Calculated properties

Formula, Symmetry, Functional, Interband imaginary permittivity ε″ at 3 eV, Interband imaginary permittivity ε″ at 5 eV
Zn6CuNiBa2, Fm-3m, r2SCAN, 11, 5.7